Computed values

Calculations on a (001)-oriented Ga2Si2O7 surface [P21/c] (terminated by half a plane of O, with GaO beneath) with r²SCAN yield a specific surface energy of 0.98 J/m2. Calculations on a selenium vacancy defect (VSe) in ordered MgTe0.8Se0.2 [P3m1] (1b site (1/3, 2/3, 0.02)) with r²SCAN+rVV10 with HSE06 band edges yield a ZPL of the conduction-band-to-defect transition (initial charge state +1) of 1.37 eV and a reorganisation energy λ for electron capture by a centre of charge +1 of 1.66 eV.